DFT results

1. Sr₂RuTaO₆ (space group P4/mmm, no. 123): r²SCAN average volume per atom 13 Å^3/atom
2. ordered Rb₀.₅Li₀.₅FeCl₄ (space group C2/m, no. 12): r2SCAN+U+rVV10 average volume per atom 27 Å^3/atom
3. orthorhombic YGe (111) deposited on rock-salt LiF (100): r2SCAN+rVV10 shortest interatomic distance across the interface 2.36 angstrom, interface dipole Δ 1.69 eV
4. C₇H₇ClO₄ (space group P1̄, no. 2): optB88-vdW calculated band gap E_g 2.7 eV